Computed values

- liebenbergite (nickel(II) orthosilicate): r2SCAN+U (remark: the magnetic order is undecided) net spin moment 0.29 μ_B/atom